First-principles data

Formula, Space group, Theory, Remark, Result
ZnBeSi2As4, I-4, PBEsol+D3, -, volume of the unit cell 315.1 Å³; number of atoms in the cell 16; volume per atom 19.69 Å³
hexagonal MoS4Ti, "P-6m2, #187", GFN1-xTB (tight binding), doubtful: it relaxed to a cell whose proportions differ from the given one's by over 8%, volume of the unit cell (6 atoms) 105.6 Å³
tetragonal CrPt8, "I4/mmm, #139", r2SCAN, -, volume of the unit cell 270.9 Å³; number of atoms in the cell 18; volume per atom 15.05 Å³
rhombohedral lead tin fluoride, "R-3m, #166", r2SCAN, -, volume of the unit cell (hexagonal axes) 303.7 Å³; number of formula units Z 3; volume per atom 16.87 Å³